Computed values

formula	symmetry	functional	remark	result
TaGeSi	Cmmm	r²SCAN+SOC	-	volume of the conventional unit cell 183.5 Å³; number of atoms in the cell 12
IrHfSc	Pnma	r²SCAN	-	unit-cell volume (Z = 4) 240.1 Å³
AlCsGeO4	Imm2	r²SCAN	-	volume of the unit cell (Z = 4) 483.0 Å³
SnZr2Ba3O9	P4/mmm	MACE-MPA-0+D3(BJ) (machine-learned potential)	-	volume of the conventional unit cell 223.9 Å³; number of formula units Z 1; volume per atom 14.93 Å³
B1 ScS	-	PET-MAD-S 1.6 (machine-learned potential)	-	unit cell volume (Z = 4) 141.7 Å³
BiSbTe3	P2/m	PBE+D3(BJ)	-	conventional cell volume 326.3 Å³; number of formula units Z 2; volume per atom 32.63 Å³
A15 IrV3	Pm-3n	vdW-DF3-opt2	-	unit cell volume (Z = 2) 107.2 Å³; volume per atom 13.40 Å³
Heusler YAu2In	Fm-3m	SevenNet-l3i5 (machine-learned potential)	-	unit cell volume 344.7 Å³; number of formula units Z 4; volume per atom 21.54 Å³
NiPt	Pmmn	optPBE-vdW	-	unit cell volume 54.76 Å³; number of formula units Z 2; volume per atom 13.69 Å³
Cr3ZrB2	P6/mmm	PET-OMat-S (machine-learned potential)	-	unit cell volume 68.47 Å³; number of atoms in the cell 6
WTeReO9	P3m1	PET-OMAD-S (machine-learned potential)	-	volume of the conventional unit cell 173.8 Å³; number of atoms in the cell 12; volume per atom 14.48 Å³
SnNiCu2	R3m	GGA-PBEsol	-	volume of the unit cell (hexagonal axes, Z = 6) 320.3 Å³
WNaF6	C2/m	r²SCAN+U	-	unit cell volume (Z = 2) 270.1 Å³
NaOH	P213	GGA-PBE	-	unit-cell volume (Z = 4) 151.4 Å³
Fe	I4/mmm	GGA-PBE	-	cell volume V (2 atoms) 21.51 Å³; volume per atom 10.75 Å³
Au6As3Te2Se	Cm	r²SCAN	-	cell volume V (24 atoms) 548.8 Å³; volume per atom 22.87 Å³
CrSc4B3	P63/mmc	GGA-PBE	-	unit cell volume (16 atoms) 267.5 Å³; volume per atom 16.72 Å³
SnSi4	Imm2	GGA-PBEsol	-	unit cell volume 450.0 Å³; number of formula units Z 4
AuSeCl	P-1	r²SCAN+D3(BJ)	-	cell volume 158.0 Å³; number of atoms in the cell 6; volume per atom 26.33 Å³
Rb2CrO3	P21/m	r²SCAN+U	-	unit cell volume 459.8 Å³; number of formula units Z 4; volume per atom 19.16 Å³
Al2ScGa3N6	P31m	LDA	-	cell volume (Z = 1) 133.6 Å³
SnGe2SiO8	Imm2	GGA-PBEsol	-	volume of the unit cell 464.7 Å³; number of formula units Z 4
SrO	P42/mnm	GGA-PBEsol	doubtful: two programs disagree under PBEsol	volume of the unit cell 178.0 Å³; number of atoms in the cell 8; volume per atom 22.25 Å³
GaIn3O6	R3	LDA	-	unit cell volume (hexagonal axes) 346.6 Å³; number of formula units Z 3; volume per atom 11.55 Å³